ordered Sr3Sb1.5As0.5 (space group P21/c, no. 14) by r2SCAN+rVV10 -> principal component of the electric field gradient at the arsenic site 4.90 ×10²¹ V/m², quadrupole asymmetry parameter for arsenic 0.80, modulus of the arsenic nuclear quadrupole coupling e²Qq/h 36.9 MHz, max. NQR freq. (As) 20.3 MHz
SrMgPdGa (space group R3m, no. 160) by r2SCAN -> partial DOS of Sr 4d states at E_F per eV and Sr atom 0.35, partial DOS of Pd 4d states at E_F per eV and Pd atom 0.18, partial DOS of Ga 4s states at E_F per eV and Ga atom 0.042, partial DOS of Ga 4p states at E_F per eV and Ga atom 0.89
TiRu2O6 (space group P-421m, no. 113) by r2SCAN -> largest local moment 1.05 μ_B, magnetisation μ_0M 0.00 T, modulus of the electron spin polarization P(E_F) 0.00 %
Rb3SbSe4 (space group Pnma) by r2SCAN+rVV10 shifted to the HSE06 gap -> calculated offset of the absorption onset above the band gap 0.25 eV, direct optical absorption onset E_onset at 10 μm⁻¹ 2.80 eV, direct-transition absorption coefficient α(589 nm) 0.00 per μm, ideal PCE at 0.5 μm absorber thickness (direct transitions only) 9.4 %